Calculated properties

Calculations on PbHfO3 (lead hafnium oxide) (space group R3m, rhombohedral) with optB88-vdW yield a cell volume (hexagonal axes) of 217.7 Å³ and a number of formula units Z of 3.
Calculations on Sr2NiGa5Si (strontium nickel gallium silicide) (space group Cmcm, orthorhombic) with DFT-r2SCAN yield a cell volume of 719.6 Å³ and a number of formula units Z of 4.
Calculations on NbSbO4 (space group Pna2_1, orthorhombic) with DFT-r2SCAN yield a cell volume (Z = 4) of 326.9 Å³ and a volume per atom of 13.62 Å³.
With DFT-HSE06, we obtain for MgLaAlPb2 intermetallic (space group P3m1, trigonal) a cell volume (Z = 1) of 145.6 Å³ and a volume per atom of 29.12 Å³.
With MACE-MPA-0 (machine-learned potential), we obtain for Zr2FeRh intermetallic (space group P4/mmm, tetragonal) a cell volume (4 atoms) of 67.63 Å³.
Calculations on KBrI6 (space group R-3m) with PET-OMat-S (machine-learned potential) (remark: doubtful: it relaxed to a cell whose proportions differ from the given one's by over 8%) yield a cell volume (hexagonal axes) of 1239 Å³ and a number of formula units Z of 3.
With HSE06+D3, we obtain for ScCrS3 (space group P6322) a cell volume of 184.4 Å³, a number of atoms in the cell of 10 and a volume per atom of 18.44 Å³.
Calculations on NbMo2W (space group P4/mmm) with WC yield a cell volume of 64.17 Å³ and a number of formula units Z of 1.
Calculations on CuPt-ordered InGaSb2 with PET-OMAD-S (machine-learned potential) yield a cell volume (hexagonal axes, 12 atoms) of 379.0 Å³.
With MACE-MPA-0 (machine-learned potential), we obtain for Ti2CoAuGe2 (titanium cobalt gold germanide) (space group Pmn2_1, orthorhombic) a cell volume (12 atoms) of 184.4 Å³.
Calculations on ReB4 (space group P63/mmc) with DFT-r2SCAN yield a cell volume of 80.10 Å³ and a number of atoms in the cell of 10.
Calculations on BaRh intermetallic (space group Cmcm, orthorhombic) with DFT-PBE yield a cell volume (8 atoms) of 248.5 Å³.
Calculations on AlPt2Si2 (aluminum platinum silicide) (space group C2/m, monoclinic) with AM05 yield a cell volume of 158.5 Å³, a number of atoms in the cell of 10 and a volume per atom of 15.85 Å³.
Calculations on BaMn2Si2 (barium manganese silicide) (space group I4/mmm, tetragonal) with r2SCAN+rVV10 yield a cell volume of 204.5 Å³ and a number of atoms in the cell of 10.
Calculations on TaRu2Cu intermetallic (space group Fm-3m, cubic) with DFT-PBEsol yield a cell volume (16 atoms) of 223.4 Å³.
With DFT-HSE06, we obtain for Mo5W3 intermetallic (space group P4/mmm, tetragonal) a cell volume of 124.3 Å³ and a number of atoms in the cell of 8.
With DFT-r2SCAN, we obtain for Y6RhIn2 intermetallic (space group P-62m, hexagonal) a cell volume of 252.4 Å³ and a number of formula units Z of 1.
Calculations on HfMnSi (space group Pnma) with DFT-r2SCAN yield a cell volume of 187.6 Å³ and a number of atoms in the cell of 12.
With DFT-r2SCAN, we obtain for Cs6Au2IBr3 (space group C2, monoclinic) a cell volume of 1210 Å³, a number of atoms in the cell of 24 and a volume per atom of 50.40 Å³.
Calculations on Si5C (space group P3m1, trigonal) with DFT (LDA) yield a cell volume (6 atoms) of 96.85 Å³ and a volume per atom of 16.14 Å³.
With r2SCAN+rVV10, we obtain for Mg2Cd2TeS3 (space group P-4m2, tetragonal) a cell volume (8 atoms) of 206.4 Å³.
With DFT-PBEsol, we obtain for Ga2AlAs3 (space group Cm) a cell volume (Z = 4) of 546.4 Å³.
With DFT-r2SCAN, we obtain for CeNiP (space group P63/mmc) a cell volume (6 atoms) of 107.8 Å³.
Calculations on CsTi2Cl7 (cesium titanium chloride) (space group P2_1/m, monoclinic) with r2SCAN+U+rVV10 yield a cell volume of 529.2 Å³ and a number of formula units Z of 2.
With DFT-PBE, we obtain for Au4In3Sn (space group Pmm2) a cell volume (8 atoms) of 176.8 Å³ and a volume per atom of 22.09 Å³.
With AM05, we obtain for Lu3Zn4Si2 (space group P-62m) a cell volume of 155.6 Å³ and a number of atoms in the cell of 9.
With DFT-PBEsol, we obtain for Sn6Si3C (space group R3m) a cell volume (hexagonal axes) of 783.0 Å³ and a number of formula units Z of 3.
Calculations on BaSbAsO6 (space group P312) with DFT (LDA) yield a cell volume (Z = 1) of 128.4 Å³.
With DFT-r2SCAN, we obtain for Li2Ti3O6 (space group C2) a cell volume of 207.7 Å³, a number of formula units Z of 2 and a volume per atom of 9.440 Å³.
Calculations on Ga4Al5InP4Sb6 (space group Cm, monoclinic) with DFT-PBEsol yield a cell volume (40 atoms) of 1029 Å³.
Calculations on spinel CdAl2O4 with DFT-PBE yield a cell volume of 609.0 Å³, a number of atoms in the cell of 56 and a volume per atom of 10.88 Å³.
Calculations on HfB6 (hafnium boride) (space group Pm-3m, cubic) with DFT-r2SCAN yield a cell volume (Z = 1) of 65.31 Å³.